Computed values

Crystal  Symmetry  Method  Result
tetragonal BaSrZnGaPO3  P4/nmm, tetragonal  HSE06+D3  unit cell volume 245.1 Å³; number of atoms in the cell 16; volume per atom 15.32 Å³
hexagonal zinc telluride (ZnTe)  P6_3/mmc, hexagonal  DFT-PBE  unit cell volume (4 atoms) 122.3 Å³; volume per atom 30.58 Å³
orthorhombic IrNi6Ag5 intermetallic  Immm, orthorhombic  DFT-PBEsol  unit cell volume (Z = 2) 318.8 Å³
L10 NiPd  -  PET-OMat-S (machine-learned potential)  unit cell volume 26.35 Å³; number of atoms in the cell 2